DFT results

ZnTiLa2As2O2 (P-4m2) by DFT (PBEsol) -> cell volume 148.7 Å³, number of formula units Z 1
Cu3Sr6N5 (P4_2mc) by r2SCAN meta-GGA -> cell volume 545.4 Å³, number of formula units Z 2
LuGa(BO3)2 (R-3) by r2SCAN meta-GGA -> cell volume (hexagonal axes) 295.5 Å³, number of formula units Z 3
ZrGe (zirconium monogermanide) (Cmcm) by DFT-LDA -> cell volume (Z = 4) 142.8 Å³
Ba2PtGa (R3m) by r2SCAN meta-GGA -> cell volume (hexagonal axes, Z = 3) 469.0 Å³
InCuNiHf (F-43m) by HISS+SOC -> cell volume 247.9 Å³, number of atoms in the cell 16, volume per atom 15.49 Å³
BeTe (P42/mnm) by GFN1-xTB (tight binding) -> cell volume (8 atoms) 180.6 Å³
VCu2KS4 (Ama2) by HSE06 hybrid DFT -> cell volume 736.0 Å³, number of formula units Z 4, volume per atom 23.00 Å³
Be2(BO3)(OH) (Pbca) by PBE+D3 -> cell volume (64 atoms) 525.4 Å³
SrIrSi (Cmce) by r2SCAN meta-GGA -> cell volume 581.5 Å³, number of formula units Z 8
ZrSiC2 (Pmn2_1) by PET-OMAD-S (machine-learned potential) -> cell volume (8 atoms) 92.21 Å³, volume per atom 11.53 Å³
WVO5 (I4mm) by SCAN -> cell volume 230.5 Å³, number of formula units Z 2
Zr2Mn4P3 (Amm2) by r2SCAN meta-GGA -> cell volume (Z = 2) 268.0 Å³, volume per atom 14.89 Å³
Ba2Sr4TiO8 (I4/mmm) by DFT (PBEsol) -> cell volume (Z = 2) 529.9 Å³
GaHf (P-6m2) by DFT (PBE) -> cell volume (Z = 1) 39.24 Å³, volume per atom 19.62 Å³
SnAl4Cu4Pd (Cm) by PET-OMat-S (machine-learned potential) -> cell volume (20 atoms) 305.7 Å³, volume per atom 15.29 Å³
Ni2NbTi3 (Fmm2) by DFT (PBEsol) -> cell volume (Z = 4) 348.2 Å³
Co3Si (Fm-3m) by HISS -> cell volume (16 atoms) 182.3 Å³
Rh4CaP3 (P4/mmm) by PET-MAD-S 1.6 (machine-learned potential) -> cell volume 120.1 Å³, number of atoms in the cell 8
double perovskite barium nickel tungstate by DFT (PBE) -> cell volume 543.5 Å³, number of formula units Z 4
C4Cl4S3 (P-1) by r2SCAN+rVV10 -> cell volume (22 atoms) 448.0 Å³
Fe3Si (triiron silicide) (Fm-3m) by DFT (PBEsol) -> cell volume 171.6 Å³, number of formula units Z 4
Ca4Ir3O10 (P21/c) by r2SCAN meta-GGA -> cell volume (34 atoms) 424.3 Å³
Al2IrLi (Fm-3m) by r2SCAN meta-GGA -> cell volume (Z = 4) 215.8 Å³
InK2Rb3Br6 (C2/m) by r2SCAN+rVV10 -> cell volume 901.4 Å³, number of formula units Z 2
β-zirconium by revTPSS -> cell volume (2 atoms) 44.52 Å³
Al3PdZr3Si2 (P-62m) by HSE06 hybrid DFT -> cell volume (Z = 1) 151.7 Å³, volume per atom 16.85 Å³
Ir3Pt2P2 (Pmmm) by r2SCAN+rVV10 -> cell volume 406.0 Å³, number of formula units Z 4
Al2CaTe4 (I422) by PBEsol+D3(BJ) -> cell volume 404.7 Å³, number of atoms in the cell 14, volume per atom 28.91 Å³
PbZrO3 (PZO) (I4/mcm) by PET-OMat-S (machine-learned potential) -> cell volume (Z = 4) 288.6 Å³
CuAu-ordered InGaSb2 (P-4m2) by DFT (PBEsol) -> cell volume 125.5 Å³, number of atoms in the cell 4
MnSc2SnO6 (R3) by r2SCAN+U -> cell volume (hexagonal axes) 356.4 Å³, number of formula units Z 3, volume per atom 11.88 Å³